DFT results

| Compound | Symmetry | Functional | Lowest zone-centre optic mode frequency (negative when imaginary) [cm⁻¹] | Directionally averaged lattice thermal conductivity κ_L at 300 K [W/(m·K)] | Basal-plane (⊥ c) lattice thermal conductivity at T = 300 K [W/(m·K)] | c-axis lattice thermal conductivity at 300 K [W/(m·K)] | Tr(κ_L)/3 at 300 K with zero isotopic mass variance [W/(m·K)] |
|---|---|---|---|---|---|---|---|
| BaP | P-6m2 | DFT (PBEsol) | 87.31 | 1.934 | 2.131 | 1.540 | 1.938 |